orthorhombic ordered Si0.5Ge0.5C [#40] | PBEsol | ΔHf 0.80 eV per atom